crystal  space group  functional  remark  result
Ag2Al  Fmmm, #69  EAM (force field)  doubtful: it relaxed to a cell whose proportions differ from the given one's by over 8%  volume of the unit cell 210.0 Å³; number of formula units Z 4; volume per atom 17.50 Å³
NbVSi2  Pmmm, #47  PET-MAD-S 1.6 (machine-learned potential)  -  conventional cell volume (4 atoms) 57.67 Å³
ZrRhAl5  P4/mmm, #123  PBEsol  -  unit cell volume 117.2 Å³; number of atoms in the cell 7
Ba4PtP  P2/m, #10  SG4  -  unit cell volume 274.6 Å³; number of atoms in the cell 6